Simulation summary

[MS1] monoclinic Ca2NbO3 (C2/m) (remark: doubtful: a missing or small moment may come from starting with too little spin, or none): density of states within about 0.4 eV of the Fermi level = 0.417 states/eV per atom
[hybrid DFT (HSE06)] cubic RuZn6 (Fm-3m), Cu-on-Zn substitution, 1-in-24 replacement: density of states within about 0.4 eV of the Fermi level = 0.282 states/eV per atom
[DFT (PBEsol)] MAX-phase Ti2GaN, In-on-Ti substitution, 1-in-16 replacement: density of states within about 0.4 eV of the Fermi level = 0.442 states/eV per atom
[vdW-DF-cx] orthorhombic TaWIr3Co3 (Amm2) (remark: doubtful: the result may owe much to the strain of another method's geometry): density of states within about 0.4 eV of the Fermi level = 0.768 states/eV per atom
[DFT (PBEsol)] rhombohedral Pt3AuBi8 (R-3), cell parameters taken from Pt3AuSb8: density of states within about 0.4 eV of the Fermi level = 0.322 states/eV per atom
[DFT (LDA)] WTa3S8 (P-6m2), on the lattice of WTa3Se8: density of states within about 0.4 eV of the Fermi level = 0.518 states/eV per atom
[AM05] monoclinic In10PN (P2/m) (remark: doubtful: the cells may differ in a second way, such as a distortion that only some of them made, so their differences needn't come from the stated change): density of states within about 0.4 eV of the Fermi level = 0.349 states/eV per atom
[hybrid DFT (HSE06)] hexagonal Ti3Ir2Sn3 (P-62m), Nb-on-Ti substitution, 1-in-9 replacement: density of states within about 0.4 eV of the Fermi level = 0.521 states/eV per atom
[N12] orthorhombic Ni10SnSiSe4 (Cmmm): density of states within about 0.4 eV of the Fermi level = 0.597 states/eV per atom
[DFT (PBEsol)] Nb5Si3 (I4/mcm), at 8 GPa: density of states within about 0.4 eV of the Fermi level = 0.415 states/eV per atom
[r2SCAN+D3(BJ)-ATM] hexagonal TiNbGaC (P-6m2), Si-on-C substitution, 12.5% Si substitution: density of states within about 0.4 eV of the Fermi level = 0.339 states/eV per atom
[hybrid DFT (HSE06)] Be12Fe (I4/mmm), Ti substituting for Fe, 1 in 4: density of states within about 0.4 eV of the Fermi level = 0.126 states/eV per atom, spin polarisation near the Fermi level = -5.88 %, net spin moment of the cell = 7.196 μB, largest spin moment on one atom = 3.121 μB
[r2SCAN+D3(BJ)] tetragonal ordered Al0.5Ga0.5Te (P4/mmm), superlattice, 1/1 stacking: density of states within about 0.4 eV of the Fermi level = 0.371 states/eV per atom
[DFT (LDA)] orthorhombic ZrIrGa2 (Cmcm), neutral Ga-on-Ir antisite defect, cell size N_atoms = 32: density of states within about 0.4 eV of the Fermi level = 0.326 states/eV per atom
[r2SCAN-L] AgPd2Pt5 (Amm2): density of states within about 0.4 eV of the Fermi level = 1.410 states/eV per atom, energy of mixing from Ag3Pt5 and Pd3Pt5 in the Amm2 structure = -6.108 meV/atom
[DFT (PBEsol)] cubic Ti3Si (Pm-3n), Nb-on-Ti substitution, 1-in-24 replacement: density of states within about 0.4 eV of the Fermi level = 1.386 states/eV per atom
[DFT (LDA)] tetragonal RhZr2 (I4/mcm): density of states within about 0.4 eV of the Fermi level = 1.255 states/eV per atom
[DFT (r2SCAN)] tetragonal ordered Zr0.25Ti0.75Fe (P4/mmm), neutral Ti vacancy (site 3 of 3), cell size N_atoms = 32 (remark: doubtful): density of states within about 0.4 eV of the Fermi level = 0.451 states/eV per atom
[DFT (PBEsol)] Hf5ZrRu6 (Cmmm): density of states within about 0.4 eV of the Fermi level = 0.285 states/eV per atom
[DFT (PBEsol)] LaPdMnGe2 (I-4m2), neutral Pd interstitial, 25-atom cell: density of states within about 0.4 eV of the Fermi level = 0.609 states/eV per atom, spin polarisation near the Fermi level = -6.64 %, net spin moment of the cell = 17.69 μB, largest spin moment on one atom = 3.362 μB
[hybrid DFT (HSE06)] Zn7Al (P-6m2), neutral Al vacancy, 48-atom cell: density of states within about 0.4 eV of the Fermi level = 0.183 states/eV per atom
[rev-vdW-DF2] orthorhombic Ta4Nb2Mo (Cmmm): density of states within about 0.4 eV of the Fermi level = 0.969 states/eV per atom
[DFT (PBEsol)] HfTiAsP (P-6m2), Na substituting for Hf, 1 in 8: density of states within about 0.4 eV of the Fermi level = 0.412 states/eV per atom
[AM05] tetragonal SrNiSi (P4/nmm), neutral Ni self-interstitial, cell size N_atoms = 24: density of states within about 0.4 eV of the Fermi level = 0.638 states/eV per atom
[DFT (r2SCAN)] orthorhombic Hf2TiVO8 (Pmmm), Sb-on-Hf substitution (site 1 of 2), 1-in-6 replacement: density of states within about 0.4 eV of the Fermi level = 0.164 states/eV per atom, spin polarisation near the Fermi level = 86.50 %, net spin moment of the cell = 4 μB, largest spin moment on one atom = 1.191 μB
[r2SCAN+D3(BJ)] tetragonal Nb4N5 (I4/m), P-on-N substitution (5-fold site), 1-in-20 replacement: density of states within about 0.4 eV of the Fermi level = 0.237 states/eV per atom
[hybrid DFT (HSE06)] BaPt2Ga2 (P4/nmm), neutral Ga vacancy (5-fold site), 30-atom cell: density of states within about 0.4 eV of the Fermi level = 0.426 states/eV per atom
[DFT (r2SCAN)] Rb2KPdCl6 (I4/m): density of states within about 0.4 eV of the Fermi level = 0.294 states/eV per atom, highest zone-centre vibration of the computed cell = 316.1 cm⁻¹
[vdW-DF2] monoclinic La2Pd2Au3 (C2/m): density of states within about 0.4 eV of the Fermi level = 0.493 states/eV per atom
[hybrid DFT (HSE06)] monoclinic HfTa2TiO8 (Cm), F-on-O substitution (site 4 of 8), 1-in-24 replacement: density of states within about 0.4 eV of the Fermi level = 0.070 states/eV per atom
[LAK] Al2AsP (P-6m2), 1 + 1 superlattice: density of states within about 0.4 eV of the Fermi level = 0.170 states/eV per atom
[DFT (r2SCAN)] trigonal Ni2Au3CuSn6 (P-3m1), neutral Au-on-Sn antisite defect (site 3 of 3), cell size N_atoms = 36: density of states within about 0.4 eV of the Fermi level = 0.380 states/eV per atom